TiNbMoB6 [P-6m2] | DFT-r2SCAN | net spin moment 0.00 μB/atom
NiFe(CN2)2 [P-6m2] | r²SCAN+rVV10 | calculated band gap 0.28 eV
YScInN3 [Cm], +3% shear strain between [001] and [010] | DFT (LDA) | harmonic mean of the directional hole effective masses 0.451 m₀
rocksalt niobium carbide | DFT-PBEsol | bulk elastic modulus 322 GPa [lab value: bulk modulus 311 GPa (NaCl type)]
PbCu2O2 [C2/c] | r²SCAN+rVV10 | calculated density 8.31 g/cm^3 | energy relative to competing phases 15 meV per atom | atomisation energy per atom 4.22 eV per atom
LiH5TeO6 [P1] | DFT-PBE | net spin moment 0.00 μB/atom
TiSiC2 [P-4m2] | DFT-PBEsol (remark: without LO-TO splitting) | highest phonon wavenumber at q = 0 (without LO–TO splitting) 762 1/cm
ZrSiC2 [R3m] | DFT (LDA) | harmonic mean of the directional hole effective masses 0.741 m₀
YZrN [P21/m], no spin | rev-vdW-DF2 | calculated density 5.91 g/cm^3 | N(E_F) 0.557 per eV per atom
zinc telluride [F-43m], +2% biaxial strain in the (111) plane | DFT-PBE (remark: doubtful) | low-frequency dielectric constant 12.8 [lab value: unstrained ZnTe (zincblende, F-43m): static permittivity 10.1 (single crystal, clamped)]
cubic perovskite AgNiF3 [Pm-3m], start: HSE06 | spin-polarised G0W0 from HSE06 (with PBE+U's spin-orbit coupling added) | QP band gap E_g (G0W0/HSE06, with SOC) 4.74 eV | conduction band edge spin splitting (HSE06+G0W0 with SOC) 0.00 eV
hexagonal magnesium boron nitride | r²SCANh | net spin moment 0.00 μB/atom
Cd2TeSe [Cm] | PET-OMAD-S (machine-learned potential) | isotropic shear modulus μ (Hill approximation) 13.74 GPa | Young's modulus (Voigt–Reuss–Hill average) 37.41 GPa | ω_max(Γ) of the simulation cell 173.7 1/cm | mixing enthalpy with respect to P63mc CdSe and P63mc CdTe 14.60 meV per atom | ν (Hill average) 0.361 | polycrystalline longitudinal sound velocity 3.315 km s⁻¹
cation-first In2PSb-on-InAs heterojunction at a strain of −0.65% | DFT-PBEsol | barrier strain magnitude 2.44 %
TiVC2 [P-4m2] | PET-MAD-S 1.6 (machine-learned potential) | minimum optical phonon frequency ω_min at the Γ point (imaginary modes negative) 229.2 1/cm
indium vanadate [I4_1/amd] | DFT-HSE06 | calculated band gap 4.16 eV